DFT results

| Compound | Symmetry | Case | Functional | Remark | Result | experiment |
|---|---|---|---|---|---|---|
| NiFe3Nb2 | R-3m | - | r2SCAN meta-GGA | - | hull distance 25 meV per atom; atomisation energy per atom 5.32 eV atom⁻¹; total DOS at the Fermi energy 1.05 per eV per atom; bare Sommerfeld coefficient 14.82 mJ/(mol K²); mass per unit volume 8.58 g/cm³ | - |
| Al5Zn4 | I4/mmm | - | r2SCAN meta-GGA | - | hull distance 39 meV per atom; atomisation energy per atom 2.61 eV atom⁻¹; total DOS at the Fermi energy 0.35 per eV per atom; bare Sommerfeld coefficient 7.38 mJ/(mol K²); mass per unit volume 4.75 g/cm³ | - |
| CoAu3Ta4 | P-3m1 | - | PBEsol+DMFT | - | Sommerfeld constant 13.760 mJ/(mol K²) | - |
| CoMoWTi | Imm2 | +0.5% uniaxial strain along [010] | PBEsol+DMFT | - | Sommerfeld constant 15.656 mJ/(mol K²) | - |
| RuCrVTa | F-43m | - | r2SCAN meta-GGA | - | hull distance 82 meV per atom; atomisation energy per atom 5.81 eV atom⁻¹; total DOS at the Fermi energy 0.32 per eV per atom; bare Sommerfeld coefficient 3.04 mJ/(mol K²); mass per unit volume 11.4 g/cm³; formation energy E_f calculated with spin–orbit coupling (SOC) -0.214 eV atom⁻¹ | - |
| Ca2Rh2Sn | Immm | - | r2SCAN meta-GGA | - | hull distance 37 meV per atom; atomisation energy per atom 4.29 eV atom⁻¹; total DOS at the Fermi energy 0.64 per eV per atom; bare Sommerfeld coefficient 7.50 mJ/(mol K²); mass per unit volume 6.11 g/cm³; formation energy E_f calculated with spin–orbit coupling (SOC) -0.627 eV atom⁻¹ | - |
| Pd2SmGe | Pnma | - | r2SCAN meta-GGA | - | hull distance 0.0 meV per atom; total DOS at the Fermi energy 0.38 per eV per atom; bare Sommerfeld coefficient 3.56 mJ/(mol K²); mass per unit volume 9.65 g/cm³ | - |
| TaCaN2 | R-3m | temperature: 300 | self-consistent phonons (a learned potential corrected by r2SCAN, on DFT's structure as the potential relaxed it when warm) | - | vibrational entropy at 300 K from SCPH with an r2SCAN-corrected machine-learning potential 78.8 J/(mol K); lowest temperature of dynamical stability from SCPH with an r2SCAN-corrected MLIP 0.0 K; σ^A (300 K, SCPH, r2SCAN-corrected MLIP, no zero-point motion) 0.23 | - |
| amorphous silicon-carbon-hydrogen (38 at.% Si, 38 at.% C and 24 at.% H, ρ = 2.109 g/cm³) | - | - | r2SCAN+rVV10 | a learned potential made the glass | vibrational entropy at 300 K 1.114 k_B per atom; energy of zero-point motion 136 meV per atom | - |
| ZnAuRhNb | I-4m2 | - | PBEsol+DMFT | - | Sommerfeld constant 13.028 mJ/(mol K²) | - |
| TlTi2C | P63/mmc | - | r2SCAN meta-GGA | - | hull distance 0.0 meV per atom; atomisation energy per atom 5.45 eV atom⁻¹; total DOS at the Fermi energy 0.28 per eV per atom; bare Sommerfeld coefficient 2.68 mJ/(mol K²); mass per unit volume 8.49 g/cm³; formation energy E_f calculated with spin–orbit coupling (SOC) -0.707 eV atom⁻¹ | density 8.63 g/cm³ (theoretical density from lattice parameters) |
| In3Fe2 | P-3m1 | +2% biaxial strain in the (0001) plane | PBEsol+DMFT | - | Sommerfeld constant 150.10 mJ/(mol K²) | - |
| Zr4O | Cmce | - | r2SCAN meta-GGA | - | hull distance 13 meV per atom; atomisation energy per atom 6.33 eV atom⁻¹; total DOS at the Fermi energy 0.60 per eV per atom; bare Sommerfeld coefficient 7.05 mJ/(mol K²); mass per unit volume 6.59 g/cm³ | - |
| CrIn3F6 | Pmn21 | - | harmonic phonons (r2SCAN+U, with PBEsol+U's Born charges) | - | r2SCAN+U top-to-bottom frequency ratio of the first phonon gap (1 if gapless) 1.07; vibrational zero-point energy at the r2SCAN+U level 39.0 meV per atom; phonon entropy at 298 K calculated with r²SCAN+U 351 J/(mol K); phonon heat capacity at 298 K in the harmonic approximation (r2SCAN+U) 222 J/(mol K) | - |
| Sr4PdAg3 | Pmm2 | - | r2SCAN meta-GGA | - | hull distance 6 meV per atom; atomisation energy per atom 2.86 eV atom⁻¹; total DOS at the Fermi energy 0.51 per eV per atom; bare Sommerfeld coefficient 9.52 mJ/(mol K²); mass per unit volume 5.31 g/cm³ | - |
| CoLa2Si | R3m | - | PBEsol+DMFT | - | Sommerfeld constant 12.244 mJ/(mol K²) | - |
| alpha-B | - | at 5 GPa | DFT (PBEsol) | - | frequency of the lowest Γ-point optical mode (negative values denote imaginary frequencies) 488.8 cm-1; average linear thermal expansion coefficient at 300 K 3.029 ×10⁻⁶ K⁻¹; α⊥c(300 K) 3.229 ×10⁻⁶ K⁻¹; c-axis coefficient of thermal expansion (CTE) at 300 K 2.629 ×10⁻⁶ K⁻¹; heat-capacity-weighted average of the mode Grüneisen parameters at 300 K 0.855; isobaric heat capacity at 300 K 10.65 J/(mol K) | B (phase not stated) at ambient pressure: linear thermal expansion coefficient 5 10⁻⁶/K (296 K, boron fibre, density 2.4 g/cm3), linear thermal expansion coefficient 5 10⁻⁶/K (273 to 373 K), heat capacity 2.65 cal/(mol K) (298.16 K, crystalline, low-temperature calorimetry); B (β, R-3m) at ambient pressure: linear thermal expansion coefficient 5 10⁻⁶/K (273 to 373 K); B (β, rhombohedral, R-3m) at ambient pressure: Grüneisen parameter 1 (high-temperature value, thermal expansion) |
| ZrTa2N | P4/nmm | - | r2SCAN meta-GGA | - | vibrational contribution to the entropy at 50 K 10.0 J/(mol K); vibrational contribution to the entropy at 100 K 36.4 J/(mol K); vibrational contribution to the entropy at 200 K 82.0 J/(mol K); vibrational contribution to the entropy at 298 K 115.2 J/(mol K); vibrational contribution to the entropy at 600 K 180.0 J/(mol K); vibrational contribution to the entropy at 1000 K 229.6 J/(mol K) | - |
| NbCrO4 | P2/c | - | a learned potential, harmonic, at constant volume, on a structure that the potential relaxed and DFT didn't | - | harmonic phonon heat capacity at 298 K calculated with a machine-learned potential 108.0 J/(mol K) | - |
| AuSc3C | I4/mcm | - | r2SCAN meta-GGA | - | hull distance 0.0 meV per atom; atomisation energy per atom 5.38 eV atom⁻¹; total DOS at the Fermi energy 0.87 per eV per atom; bare Sommerfeld coefficient 10.20 mJ/(mol K²); mass per unit volume 6.40 g/cm³; formation energy E_f calculated with spin–orbit coupling (SOC) -0.782 eV atom⁻¹ | - |
| GaNiPd2 | Fm-3m | - | r2SCAN meta-GGA | - | hull distance 105 meV per atom; atomisation energy per atom 4.30 eV atom⁻¹; total DOS at the Fermi energy 0.61 per eV per atom; bare Sommerfeld coefficient 5.76 mJ/(mol K²); mass per unit volume 10.53 g/cm³ | - |
| olivine-type CoMgSiO4 | - | - | r2SCAN+U | - | vibrational contribution to the entropy at 50 K 3.5 J/(mol K); vibrational contribution to the entropy at 100 K 18.9 J/(mol K); vibrational contribution to the entropy at 200 K 63.7 J/(mol K); vibrational contribution to the entropy at 298 K 106.4 J/(mol K); vibrational contribution to the entropy at 600 K 204.4 J/(mol K); vibrational contribution to the entropy at 1000 K 287.0 J/(mol K) | - |
| AuSn | P21/m | - | r2SCAN meta-GGA | - | vibrational contribution to the entropy at 50 K 23.8 J/(mol K); vibrational contribution to the entropy at 100 K 50.8 J/(mol K); vibrational contribution to the entropy at 200 K 83.2 J/(mol K); vibrational contribution to the entropy at 298 K 102.6 J/(mol K); vibrational contribution to the entropy at 600 K 137.4 J/(mol K); vibrational contribution to the entropy at 1000 K 162.8 J/(mol K) | AuSn (hexagonal, P63/mmc): standard entropy 98.1 J/(mol K) (298 K) |
| Pd2S | P63/mmc | - | PBEsol+DMFT | - | Sommerfeld constant 4.743 mJ/(mol K²) | - |